Computed values

formula & symmetry & case & theory & remark & result & measured \\
\hline
PdTe0.5Bi0.5 & P63/mmc & random alloy & r²SCAN & - & average Pd–Te nearest-neighbor distance 2.81 Å; average Pd–Bi nearest-neighbor distance 2.86 Å & - \\
FeB-type LaSi (2 1 0) surface & Pnma, #62 & - & r²SCAN & on (210), with the saddle 0.09 eV below the gas & DFT-r2SCAN reaction barrier for H2 dissociation starting from the free molecule and clean surface 0 eV & - \\
NiSi (nickel silicide) & P6/mmm, #191 & - & r²SCAN & - & density 5.76 g/cm^3; energy above the lowest-energy combination of other phases 69 meV atom⁻¹; cohesive energy E_c 5.07 eV atom⁻¹; density of states at the Fermi level 0.36 per eV per atom & NiSi (Pnma): density 5.92 g/cm³ \\
Ga5Y3O12 garnet & - & - & r²SCAN & - & mean longitudinal optical phonon energy 71 meV & - \\
Fe4NiGe2 (iron nickel germanide) & R-3m, #166 & - & r²SCAN & - & lightness (L*) 78; CIE 1976 a* coordinate -2; CIELAB yellow-blue coordinate b* 3; chroma in the CIE L*a*b* colour space 4 & - \\
Li2ThTe3 (lithium thorium telluride) & C2/m, #12 & - & r2SCAN+rVV10 & - & effective hole mass along a direction tilted 15° from the normal to the a–b plane 0.50 m₀; hole effective mass at 15° from the a axis 1.3 m₀; effective hole mass parallel to b 1.4 m₀ & - \\
P6/mmm NdGa2(10-12) on I4/m Hf5Te4(110) & - & - & r2SCAN+rVV10 & - & interfacial work of separation 1.25 J m-2; shortest distance across the interface 2.77 Å; work function difference (film minus the substrate) -0.715 eV & - \\
ZnCu2GeS3Te & Cm, #8 & - & SCAN & - & theoretical E_g^dir 0.387 eV & - \\
Ti-Ru-Co-Cu compound Ti3RuCoCu & P4mm, #99 & tungsten on the titanium site (W_Ti) (next to 4 Co, 4 Ru and 6 Ti), on 1 of 12 sublattice sites & LDA & doubtful: it includes the strain energy of another functional's geometry & substitution energy 1.61 eV & - \\
Sc6CuSb2 (scandium copper antimonide) & P-62m, #189 & - & r²SCAN & - & DOS(E_F) 0.67 per eV per atom & - \\
Cd2HgTe2Se & Cmc21, #36 & chromium on the cadmium site (Cr_Cd) & r2SCAN+rVV10 with HSE06 band edges & - & transition level ε(+/0) measured from the VBM 0.40 eV; donor ionization energy (+/0) 0.61 eV & - \\
SrP7 (strontium phosphide) & P21/c, #14 & - & r²SCAN & without LO-TO splitting & ω_max(Γ) 478 cm^-1 & - \\
TaK3Se3Te & Cmc21, #36 & - & PET-OMat-S (machine-learned potential) & - & incompressibility 13 GPa & - \\
ReO3-type ScF3 & - & - & r2SCAN0 & - & theoretical bandgap 10.18 eV & - \\
VNbLaSi2C & P4/mmm, #123 & periodic 1/1 multilayer & OFR2 & doubtful: it includes the strain energy of another functional's geometry & ΔH_f -0.65 eV atom⁻¹ & - \\
LaInxY1−xO3 (x = 0.5)/SrHfO3 heterojunction, pseudomorphic on SrHfO3(001) & - & - & a dielectric-dependent hybrid + SOC & - & valence-band edge of the first layer above that of the second layer 0.525 eV; theoretical E_g(first layer) 6.269 eV; theoretical E_g(second layer) 6.437 eV & - \\